With PBEsol+DMFT, we obtain for Ni2GaZn [P63/mmc] a long-time d-shell moment in the paramagnet (maximum over sites) of 0.057 Bohr magnetons, a largest instantaneous d-shell moment m_inst of 0.952 Bohr magnetons and a quasiparticle mass renormalisation of 1.270. Calculations on a P-3m1 Sc2C(01-11)/C2/c SrSiO3(10-1) stack with r2SCAN+rVV10 (remark: this method failed a lab check: work of separation) yield a work of separation (WoS) of 0.997 J/m². Calculations on InBa [Cmcm] with r2SCAN+SOC (remark: The undoped crystal's own electrons and holes change the coefficient by 10 μV/K or more up to 10²¹ per cm³ at 300 K, up to 10²¹ at 600 K and up to 10²¹ at 900 K, and the second set's often at heavier doping and lower temperature too. Those values, of which some even have their sign reversed, hang on the overlap, and on giving electrons and holes the same relaxation time. r2SCAN can close a real gap. HSE06 gives these bands no gap) yield a thermopower S (undoped, a direction, 300 K) of 8 μV/K, a thermopower S (undoped, a direction, 600 K) of -15 μV/K, a thermopower S (undoped, a direction, 900 K) of -34 μV/K, an undoped thermopower at 300 K with ∇T along b of 12 μV/K, an undoped thermopower at 600 K with ∇T along b of 14 μV/K and an undoped thermopower at 900 K with ∇T along b of 12 μV/K. With DFT-r2SCAN, we obtain for ordered ScPt2Ga0.5Al0.5 [Amm2] a shear modulus of 51.7 GPa, a Young's modulus of 140 GPa, a Poisson ratio of 0.35, a density of 12.2 g/cm3, a bulk modulus of elasticity of 156 GPa and a universal anisotropy index (5G_V/GR + KV/KR − 6) of 1.2. Calculations on Ru6CrSc5 [Immm] with DFT-r2SCAN yield a worst-axis resistivity scaling figure of merit ρ0 × λ of 13.0 ×10⁻¹⁶ Ω m² and a degree of spin polarization of the current of -49 %. With DFT-r2SCAN, we obtain for the (100) surface of TiFe2Co5 [I4/mmm] (3.9 Å film) (remark: doubtful) an electronic DOS in a window of about ±0.2 eV centered on the Fermi energy of 0.685 states/eV per atom, a spin polarization near EF of -51.41 % and a maximum site-projected spin moment of 3.137 Bohr magnetons. With DFT-HSE06, we obtain for In2AgLa3Se8 [I-42d] a calculated energy gap of 2.72 eV. With mBEEF, we obtain for MoSi2-type AlAu2 (+2% biaxial strain in the (110) plane) (remark: doubtful) an E(ε) − E(0) of 7.565 meV/atom.